At the r2SCAN meta-GGA level, VTaCu6S8 (space group P-4m2) (temperature: 600 K) shows a lattice thermal conductivity along the a axis within a single 100 nm grain of 1.5 W/(m·K), a single-grain lattice thermal conductivity κ_l (b axis, 100 nm grain) of 1.5 W/(m·K) and a grain-interior phonon thermal conductivity parallel to c at 100 nm grain size of 1.5 W/(m·K).
At the r²SCAN+U level, lithium manganese orthosilicate (space group Pmn21) (temperature: 300 K) shows a lattice thermal conductivity along the a axis within a single 100 nm grain of 8.6 W/(m·K), a single-grain lattice thermal conductivity κ_l (b axis, 100 nm grain) of 3.8 W/(m·K) and a grain-interior phonon thermal conductivity parallel to c at 100 nm grain size of 5.8 W/(m·K).
At the r2SCAN meta-GGA level, SrGe2P2 (space group P42mc) (temperature: 300 K) shows a lattice thermal conductivity along the a axis within a single 100 nm grain of 1.1 W/(m·K), a single-grain lattice thermal conductivity κ_l (b axis, 100 nm grain) of 1.1 W/(m·K) and a grain-interior phonon thermal conductivity parallel to c at 100 nm grain size of 1.0 W/(m·K).
At the r2SCAN meta-GGA level, WZrBaO6 (space group P-31c) (temperature: 600 K) shows a lattice thermal conductivity along the a axis within a single 100 nm grain of 1.5 W/(m·K), a single-grain lattice thermal conductivity κ_l (b axis, 100 nm grain) of 1.5 W/(m·K) and a grain-interior phonon thermal conductivity parallel to c at 100 nm grain size of 0.85 W/(m·K).
According to r²SCAN+U, CrPdSbO6 (space group P42nm) (temperature: 600 K) has a lattice thermal conductivity along the a axis within a single 100 nm grain of 7.7 W/(m·K), a single-grain lattice thermal conductivity κ_l (b axis, 100 nm grain) of 7.7 W/(m·K) and a grain-interior phonon thermal conductivity parallel to c at 100 nm grain size of 10 W/(m·K).
According to r2SCAN meta-GGA, MgSeO3 (space group Pnma) (at 300 K) has a lattice thermal conductivity along the a axis within a single 100 nm grain of 4.5 W/(m·K), a single-grain lattice thermal conductivity κ_l (b axis, 100 nm grain) of 4.8 W/(m·K) and a grain-interior phonon thermal conductivity parallel to c at 100 nm grain size of 4.6 W/(m·K).
According to r²SCAN+U, vanadyl selenite (space group P21/c) (temperature: 300 K) has a lattice thermal conductivity along the a axis within a single 100 nm grain of 1.8 W/(m·K), a single-grain lattice thermal conductivity κ_l (b axis, 100 nm grain) of 3.0 W/(m·K) and a grain-interior phonon thermal conductivity parallel to c at 100 nm grain size of 3.5 W/(m·K).
According to r²SCAN+rVV10, Bi6TeO12 (space group R-3) (temperature: 600 K) has a lattice thermal conductivity along the a axis within a single 100 nm grain of 1.1 W/(m·K), a single-grain lattice thermal conductivity κ_l (b axis, 100 nm grain) of 1.1 W/(m·K) and a grain-interior phonon thermal conductivity parallel to c at 100 nm grain size of 1.8 W/(m·K).
At the r2SCAN meta-GGA level, Na2PdF4 (space group P21/c) (at 300 K) shows a lattice thermal conductivity along the a axis within a single 100 nm grain of 1.7 W/(m·K), a single-grain lattice thermal conductivity κ_l (b axis, 100 nm grain) of 2.8 W/(m·K) and a grain-interior phonon thermal conductivity parallel to c at 100 nm grain size of 1.5 W/(m·K).
At the r2SCAN meta-GGA level, Ir3Ca5O12 (space group P-62m) (temperature: 300 K) (remark: metallic, and in good metals electrons carry most of the heat; the lattice part leaves out scattering by electrons, so may be too high) shows a lattice thermal conductivity along the a axis within a single 100 nm grain of 2.9 W/(m·K), a single-grain lattice thermal conductivity κ_l (b axis, 100 nm grain) of 2.9 W/(m·K) and a grain-interior phonon thermal conductivity parallel to c at 100 nm grain size of 18 W/(m·K).
At the r²SCAN+U level, manganese dioxide (space group P42/m) (temperature: 600 K) shows a lattice thermal conductivity along the a axis within a single 100 nm grain of 4.5 W/(m·K), a single-grain lattice thermal conductivity κ_l (b axis, 100 nm grain) of 4.5 W/(m·K) and a grain-interior phonon thermal conductivity parallel to c at 100 nm grain size of 26 W/(m·K).
At the r2SCAN meta-GGA level, MgAgP2O7 (space group C2) (temperature: 600 K) shows a lattice thermal conductivity along the a axis within a single 100 nm grain of 1.4 W/(m·K), a single-grain lattice thermal conductivity κ_l (b axis, 100 nm grain) of 1.5 W/(m·K) and a grain-interior phonon thermal conductivity parallel to c at 100 nm grain size of 1.8 W/(m·K).
According to r²SCAN+rVV10, Th2PbRb2Te6 (space group C2/m) (temperature: 300 K) has a lattice thermal conductivity along the a axis within a single 100 nm grain of 0.90 W/(m·K), a single-grain lattice thermal conductivity κ_l (b axis, 100 nm grain) of 0.78 W/(m·K) and a grain-interior phonon thermal conductivity parallel to c at 100 nm grain size of 0.48 W/(m·K).
At the r2SCAN meta-GGA level, LiTa3O8 (space group P21/c) (at 300 K) shows a lattice thermal conductivity along the a axis within a single 100 nm grain of 2.3 W/(m·K), a single-grain lattice thermal conductivity κ_l (b axis, 100 nm grain) of 3.0 W/(m·K) and a grain-interior phonon thermal conductivity parallel to c at 100 nm grain size of 2.0 W/(m·K).
According to r2SCAN meta-GGA, Sr6CdHfB6O18 (space group R-3) (temperature: 600 K) has a lattice thermal conductivity along the a axis within a single 100 nm grain of 0.94 W/(m·K), a single-grain lattice thermal conductivity κ_l (b axis, 100 nm grain) of 0.94 W/(m·K) and a grain-interior phonon thermal conductivity parallel to c at 100 nm grain size of 1.1 W/(m·K).
According to r²SCAN+rVV10, CeSrK2Se4 (space group P2/m) (temperature: 300 K) has a lattice thermal conductivity along the a axis within a single 100 nm grain of 2.6 W/(m·K), a single-grain lattice thermal conductivity κ_l (b axis, 100 nm grain) of 3.6 W/(m·K) and a grain-interior phonon thermal conductivity parallel to c at 100 nm grain size of 1.6 W/(m·K).
According to r2SCAN meta-GGA, La5B4N9 (space group Pbcm) (temperature: 300 K) has a lattice thermal conductivity along the a axis within a single 100 nm grain of 1.5 W/(m·K), a single-grain lattice thermal conductivity κ_l (b axis, 100 nm grain) of 1.5 W/(m·K) and a grain-interior phonon thermal conductivity parallel to c at 100 nm grain size of 1.8 W/(m·K).
According to r²SCAN+U, V3TiO8 (space group P1) (temperature: 300 K) has a lattice thermal conductivity along the a axis within a single 100 nm grain of 6.4 W/(m·K), a single-grain lattice thermal conductivity κ_l (b axis, 100 nm grain) of 4.9 W/(m·K) and a grain-interior phonon thermal conductivity parallel to c at 100 nm grain size of 4.8 W/(m·K).
According to r2SCAN meta-GGA, Ga2CaAs2 (space group R-3m) (temperature: 300 K) has a lattice thermal conductivity along the a axis within a single 100 nm grain of 5.9 W/(m·K), a single-grain lattice thermal conductivity κ_l (b axis, 100 nm grain) of 5.9 W/(m·K) and a grain-interior phonon thermal conductivity parallel to c at 100 nm grain size of 4.5 W/(m·K).
According to r2SCAN meta-GGA, Li3GdP2 (space group P-3m1) (at 300 K) has a lattice thermal conductivity along the a axis within a single 100 nm grain of 3.2 W/(m·K), a single-grain lattice thermal conductivity κ_l (b axis, 100 nm grain) of 3.2 W/(m·K) and a grain-interior phonon thermal conductivity parallel to c at 100 nm grain size of 2.1 W/(m·K).
According to r2SCAN meta-GGA, CsAs3O8 (space group C2/c) (temperature: 600 K) has a lattice thermal conductivity along the a axis within a single 100 nm grain of 1.2 W/(m·K), a single-grain lattice thermal conductivity κ_l (b axis, 100 nm grain) of 1.2 W/(m·K) and a grain-interior phonon thermal conductivity parallel to c at 100 nm grain size of 1.8 W/(m·K).
According to r²SCAN+U+rVV10, CrInCl6 (space group C2) (temperature: 300 K) has a lattice thermal conductivity along the a axis within a single 100 nm grain of 3.0 W/(m·K), a single-grain lattice thermal conductivity κ_l (b axis, 100 nm grain) of 2.9 W/(m·K) and a grain-interior phonon thermal conductivity parallel to c at 100 nm grain size of 0.90 W/(m·K).
According to r2SCAN meta-GGA, VCrS3 (space group P21/m) (temperature: 600 K) has a lattice thermal conductivity along the a axis within a single 100 nm grain of 2.6 W/(m·K), a single-grain lattice thermal conductivity κ_l (b axis, 100 nm grain) of 6.2 W/(m·K) and a grain-interior phonon thermal conductivity parallel to c at 100 nm grain size of 2.4 W/(m·K).
According to r²SCAN+rVV10, GaInZnTe2Se2 (space group P1) (temperature: 600 K) has a lattice thermal conductivity along the a axis within a single 100 nm grain of 1.3 W/(m·K), a single-grain lattice thermal conductivity κ_l (b axis, 100 nm grain) of 1.4 W/(m·K) and a grain-interior phonon thermal conductivity parallel to c at 100 nm grain size of 1.8 W/(m·K).
At the r²SCAN+U level, MnAgO2 (space group C2/m) (temperature: 300 K) shows a lattice thermal conductivity along the a axis within a single 100 nm grain of 6.2 W/(m·K), a single-grain lattice thermal conductivity κ_l (b axis, 100 nm grain) of 22 W/(m·K) and a grain-interior phonon thermal conductivity parallel to c at 100 nm grain size of 12 W/(m·K).
According to r2SCAN meta-GGA, GaScZnO4 (space group R3m) (temperature: 600 K) has a lattice thermal conductivity along the a axis within a single 100 nm grain of 5.6 W/(m·K), a single-grain lattice thermal conductivity κ_l (b axis, 100 nm grain) of 5.6 W/(m·K) and a grain-interior phonon thermal conductivity parallel to c at 100 nm grain size of 2.6 W/(m·K).
According to r²SCAN+rVV10, Sr4SbNTe (space group Cmcm) (temperature: 300 K) has a lattice thermal conductivity along the a axis within a single 100 nm grain of 1.9 W/(m·K), a single-grain lattice thermal conductivity κ_l (b axis, 100 nm grain) of 0.76 W/(m·K) and a grain-interior phonon thermal conductivity parallel to c at 100 nm grain size of 1.9 W/(m·K).
At the r²SCAN+U level, Fe3B7O14 (space group Cc) (temperature: 600 K) shows a lattice thermal conductivity along the a axis within a single 100 nm grain of 4.2 W/(m·K), a single-grain lattice thermal conductivity κ_l (b axis, 100 nm grain) of 4.2 W/(m·K) and a grain-interior phonon thermal conductivity parallel to c at 100 nm grain size of 4.1 W/(m·K).
According to r²SCAN+rVV10, PtK2Se2 (space group Immm) (temperature: 300 K) has a lattice thermal conductivity along the a axis within a single 100 nm grain of 4.5 W/(m·K), a single-grain lattice thermal conductivity κ_l (b axis, 100 nm grain) of 1.1 W/(m·K) and a grain-interior phonon thermal conductivity parallel to c at 100 nm grain size of 1.1 W/(m·K).
According to r2SCAN meta-GGA, AlCa3P3 (space group Cmce) (temperature: 600 K) has a lattice thermal conductivity along the a axis within a single 100 nm grain of 1.3 W/(m·K), a single-grain lattice thermal conductivity κ_l (b axis, 100 nm grain) of 1.3 W/(m·K) and a grain-interior phonon thermal conductivity parallel to c at 100 nm grain size of 1.4 W/(m·K).
At the r2SCAN meta-GGA level, GaZn2AgSe4 (space group Pm) (temperature: 300 K) shows a lattice thermal conductivity along the a axis within a single 100 nm grain of 0.87 W/(m·K), a single-grain lattice thermal conductivity κ_l (b axis, 100 nm grain) of 1.8 W/(m·K) and a grain-interior phonon thermal conductivity parallel to c at 100 nm grain size of 1.1 W/(m·K).
According to r²SCAN+rVV10, Mg2BaSb2 (space group I4/mmm) (temperature: 300 K) has a lattice thermal conductivity along the a axis within a single 100 nm grain of 2.2 W/(m·K), a single-grain lattice thermal conductivity κ_l (b axis, 100 nm grain) of 2.2 W/(m·K) and a grain-interior phonon thermal conductivity parallel to c at 100 nm grain size of 0.90 W/(m·K).